Formula & Symmetry & Theory & Remark & Result \\
\hline
cubic AuRbTe & P2_13, no. 198 & r2SCAN+rVV10 & - & unit cell volume (12 atoms) 405.4 Å³ \\
tetragonal Zr4HfN5 & I4/m, no. 87 & MACE-MPA-0 (machine-learned potential) & - & unit cell volume 242.5 Å³; number of atoms in the cell 20 \\
monoclinic cadmium hafnate (CdHfO3) & C2/m, no. 12 & r²SCAN & - & unit cell volume 271.5 Å³; number of formula units Z 4; volume per atom 13.58 Å³ \\
trigonal Ga2Al2Sr & P-3m1, no. 164 & GGA-PBE & doubtful: the k-mesh, or the interpolation on it, may be too coarse & unit cell volume 124.1 Å³; number of formula units Z 1; volume per atom 24.82 Å³ \\